First-principles data

Task: estimate the r²SCAN result for tetragonal Fe₄Rh₃Ir₉ (space group P4/mmm, no. 123).
Answer: volume of the conventional unit cell (Z = 1) 219.2 Å³ and volume per atom 13.70 Å³

Task: estimate the r²SCAN result for trigonal HfRh₂P₂ (space group P3̄m1, no. 164).
Answer: conventional cell volume 77.60 Å³ and number of atoms in the cell 5

Task: estimate the PET-MAD-S 1.6 (machine-learned potential) result for antifluorite lithium telluride.
Answer: cell volume (Z = 4) 274.0 Å³

Task: estimate the GGA-PBEsol result for orthorhombic Rb₂PdPtO₄ (space group Amm2, no. 38).
Answer: conventional cell volume 341.9 Å³, number of atoms in the cell 16 and volume per atom 21.37 Å³

Q: What does r²SCAN give for tetragonal CSi₉ (space group I4̄, no. 82)?
A: The cell volume is 352.9 Å³, the number of formula units Z is 2 and the volume per atom is 17.65 Å³.

Q: What does MS2 give for monoclinic RbKAuP (space group P2₁/m, no. 11)?
A: The unit cell volume is 234.4 Å³ and the number of formula units Z is 2.

Q: What does r2SCAN+U give for 4H-strontium manganite?
A: The conventional cell volume is 233.4 Å³ and the number of atoms in the cell is 20.

Task: estimate the LDA result for tetragonal LaSc₂O₄I (space group P4/mmm, no. 123) (remark: doubtful: the cell isn't fully relaxed).
Answer: unit cell volume 129.3 Å³, number of atoms in the cell 8 and volume per atom 16.16 Å³

Q: What does r²SCAN give for orthorhombic Pd₂Te (space group Pnma, no. 62)?
A: The volume of the unit cell (12 atoms) is 228.5 Å³.

Task: estimate the r2SCAN+rVV10 result for orthorhombic Ag₂GeTeS₂ (space group Imm2, no. 44).
Answer: volume of the conventional unit cell 297.8 Å³ and number of formula units Z 2

Q: What does PET-OMat-S (machine-learned potential) give for cubic Ti₃Ni (space group Pm3̄n, no. 223)?
A: The unit cell volume is 120.1 Å³, the number of formula units Z is 2 and the volume per atom is 15.01 Å³.

Q: What does r2SCAN+rVV10 give for monoclinic TaNbO₅ (space group Cc, no. 9)?
A: The conventional cell volume (Z = 4) is 331.8 Å³.